DFT results

crystal & functional & remark & high-frequency relative permittivity (ε_∞) & static dielectric constant \\
\hline
a-Ge32Se39Te29 & r2SCAN+rVV10 & a learned potential made the glass & 9.37 & 15.5 \\